formula; symmetry; theory; result
Rh-Pd compound RhPd8; I4/mmm; r2SCAN meta-GGA; "relative change in magnetic moment per unit volumetric strain, (dM/M)/(dV/V) 0.33; K 189 GPa"
tongbaite (chrome carbide); -; vdW-DF3-opt2; magnetic moment per atom 0.00 μB/atom